Simulation summary

According to DFT-PBEsol, Cr3MnGaSn (space group P4mm) has a cell volume V (Z = 1) of 76.94 Å³ and a volume per atom of 12.82 Å³.